DFT results

HSE06 run on AlTlPAs [P3m1, #156], Sn_As center (next to 1 Al and 3 Tl), 12.5% Sn-doped (remark: doubtful) finished: net spin magnetic moment per cell = 0.500 μB, maximum spin magnetic moment on a single atom = 0.116 μB
LDA run on TaK3O8 [I-42m, #121], Sr_K center (4-fold site), substitution level 1/6 finished: net spin magnetic moment per cell = 0.999 μB, maximum spin magnetic moment on a single atom = 0.108 μB
RPBE run on Al3Ga2As3Sb2 [P1, #1], neutral Al_Sb center (next to 3 Al and 1 Ga), simulation box of 30 atoms (remark: doubtful) finished: net spin magnetic moment per cell = 0.147 μB, maximum spin magnetic moment on a single atom = 0.012 μB
PBE run on HfTiO4 [C2/m], neutral Hf vacancy, 36-atom cell (remark: doubtful) finished: net spin magnetic moment per cell = 2 μB
PBEsol run on HgCaOS [P6_3mc, #186], F_O center, +1.6% biaxial strain in the (0001) plane (indexed on the ordered cell), 25% F doping (remark: doubtful) finished: net spin magnetic moment per cell = 0.189 μB, maximum spin magnetic moment on a single atom = 0.045 μB
PBE run on Al4N3P [Pm], neutral Al vacancy (site 4 of 4), under +1.5% of biaxial strain in the (001) plane (on the ordered crystal's own axes), 32-atom cell finished: net spin magnetic moment per cell = 1 μB, maximum spin magnetic moment on a single atom = 0.269 μB
LDA run on spinel Sn3N4 [Fd-3m], neutral Sn vacancy (4-fold site), 28-atom cell finished: net spin magnetic moment per cell = 4 μB, maximum spin magnetic moment on a single atom = 0.281 μB
PBE run on MgHgZn3S5 [Cm], neutral Zn vacancy (site 2 of 3), 30-atom cell (remark: doubtful: the moment doesn't fit the electron count, so bands are partly filled on this k-mesh) finished: net spin magnetic moment per cell = 1.568 μB, maximum spin magnetic moment on a single atom = 0.229 μB
r2SCAN+D4 run on GaIn3Se3S [P3m1, #156], neutral V_Ga center, simulation box of 32 atoms (remark: doubtful) finished: net spin magnetic moment per cell = 1 μB
PBEsol run on dolomite-type CdMgC2O6 [R-3, #148], Li_Mg center, substitution level 1/4 finished: net spin magnetic moment per cell = 0.999 μB, maximum spin magnetic moment on a single atom = 0.054 μB
PBEsol run on titanium orthosilicate (TiSiO4) [Cmmm, #65], Ag_Si center, substitution level 1/4 (remark: doubtful) finished: net spin magnetic moment per cell = 0.500 μB, maximum spin magnetic moment on a single atom = 0.161 μB
r2SCAN run on SiGe5N8 [Pm, #6], Al_Ge center (site 3 of 5), substitution level 1/10 (remark: doubtful: the moment doesn't fit the electron count, so bands are partly filled on this k-mesh) finished: net spin magnetic moment per cell = 0.590 μB, maximum spin magnetic moment on a single atom = 0.170 μB
LDA run on tetragonal bismuthyl iodide [P4/nmm, #129], Ge_Bi center, substitution level 1/8 finished: net spin magnetic moment per cell = 1 μB, maximum spin magnetic moment on a single atom = 0.379 μB
PBEsol+D3(BJ) run on Al2In4As3Sb3 [P1, #1], neutral V_As center (site 2 of 3), simulation box of 24 atoms (remark: doubtful) finished: net spin magnetic moment per cell = 0.001 μB, maximum spin magnetic moment on a single atom = 0.000 μB
PBE0@PBE run on Be3CdSSe3 [R3m, #160], neutral Cd_S center, simulation box of 32 atoms (remark: doubtful) finished: net spin magnetic moment per cell = 2 μB
PBE+D3(BJ) run on SnZrS4 [P3m1, #156], I_S center (site 3 of 8), substitution level 1/24 (remark: doubtful) finished: net spin magnetic moment per cell = 0.485 μB, maximum spin magnetic moment on a single atom = 0.034 μB
WC run on SnHfSi2O8 [I-4m2, #119], B_Si center (site 1 of 2), 25% B-doped finished: net spin magnetic moment per cell = 1 μB, maximum spin magnetic moment on a single atom = 0.143 μB
PBE run on Zn2CdMgO4 [R3m, #160], N_O center (next to 4 Zn), +0.75% biaxial strain in the (0001) plane (indexed on the ordered cell), 6.25% N doping finished: net spin magnetic moment per cell = 1 μB, maximum spin magnetic moment on a single atom = 0.373 μB
LDA run on willemite-II Si3N4 [I-43d], neutral Si vacancy, 28-atom cell finished: net spin magnetic moment per cell = 4 μB, maximum spin magnetic moment on a single atom = 0.406 μB
PBEsol run on Ti2Sc2O7 [C2/m, #12], Pb_Sc center, 16.7% Pb-doped finished: net spin magnetic moment per cell = 1 μB, maximum spin magnetic moment on a single atom = 0.128 μB
rVV10 run on AsSbSe3 [Pnma, #62], Si_Sb center, substitution level 1/8 finished: net spin magnetic moment per cell = 1 μB, maximum spin magnetic moment on a single atom = 0.169 μB
PBEsol run on Li2TaNbO6 [R3], W substituting for Nb, 1 in 4 (remark: doubtful) finished: net spin magnetic moment per cell = 0.331 μB, maximum spin magnetic moment on a single atom = 0.168 μB
vdW-DF2 run on Si3Ge7 [R3m, #160], neutral Si_i center, simulation box of 40 atoms (remark: doubtful) finished: net spin magnetic moment per cell = 0.215 μB, maximum spin magnetic moment on a single atom = 0.066 μB
PBEsol+U run on tarbuttite (HZn2PO5), Cu_Zn center (site 1 of 2), substitution level 1/8 finished: net spin magnetic moment per cell = 1 μB, maximum spin magnetic moment on a single atom = 0.693 μB